Within r²SCAN+rVV10, a-SiN1.222 (3.076 g/cm3) (remark: a learned potential made the glass) is found to have a vibrational entropy at 300 K of 1.20 k_B per atom and a zero-point energy of 108 meV/atom. monoclinic Sr2Ir3O8 (C2/m, no. 12) (element: Sr) was studied in harmonic phonons in HSE06 (with PBEsol+U's Born charges), where its upper-to-lower edge frequency ratio of the lowest phonon band gap (HSE06, 1 if no gap) equals 1.07, its E_ZPE from HSE06 phonons equals 67.7 meV/atom, its HSE06 vibrational entropy S_vib at 298 K equals 257 J/(mol K), its HSE06 harmonic constant-volume heat capacity CV at 298 K equals 244 J/(mol K), its mean vibration frequency ⟨ω⟩ of strontium atoms at the HSE06 level equals 142 cm^-1 and its HSE06 mean force constant of Sr equals 118 N/m. tetragonal Hf2NbSb (P4/mmm, no. 123) was studied in DFT (r2SCAN), where its energy above hull (E_hull) equals 31 meV/atom, its cohesive energy equals 5.81 eV atom⁻¹, its D(EF) equals 0.58 per eV per atom, its bare linear specific-heat coefficient γb equals 5.44 mJ/(mol K²), its density equals 11.5 g/cm³ and its SOC-corrected formation energy equals -0.384 eV atom⁻¹. Ca3Cu2Au4 (C2/m) was studied in DFT (r2SCAN), where its energy above hull (E_hull) equals 45 meV/atom, its cohesive energy equals 3.68 eV atom⁻¹, its D(EF) equals 0.33 per eV per atom, its bare linear specific-heat coefficient γb equals 7.11 mJ/(mol K²), its density equals 9.01 g/cm³ and its SOC-corrected formation energy equals -0.600 eV atom⁻¹.